Calculated properties

Formula & Symmetry & Functional & Result \\
\hline
AgNa$_2$Sb & #63 & r²SCAN+rVV10 & unit cell volume (16 atoms) 410.9 Å³; volume per atom 25.68 Å³ \\
CsScSSe & R3m & PBEsol & unit cell volume (hexagonal axes, Z = 3) 318.6 Å³ \\
RuMn$_2$Ba$_3$O$_9$ & #160 & r²SCAN+U & unit cell volume (hexagonal axes) 602.6 Å³; number of atoms in the cell 45; volume per atom 13.39 Å³ \\
Mg3CdS4 & Pm-3m & HSE06 & unit cell volume (8 atoms) 146.9 Å³ \\